In3GaAl2N6 (P3m1), -2.4% biaxial strain in the (0001) plane by DFT (PBEsol) → lowest optical-branch frequency at the BZ center (negative for an imaginary mode) 49.85 cm^-1
CaSn2Te3 (P-3m1, No. 164) by hybrid DFT (HSE06) → lowest optical-branch frequency at the BZ center (negative for an imaginary mode) 34.16 cm^-1
SrMg2Bi2 (I4/mmm, No. 139), +2% isotropic strain within the (001) plane by PBEsol+D3 → lowest optical-branch frequency at the BZ center (negative for an imaginary mode) 54.75 cm^-1
Hf4CO3 (Pm-3m) by hybrid DFT (HSE06) → lowest optical-branch frequency at the BZ center (negative for an imaginary mode) -229.6 cm^-1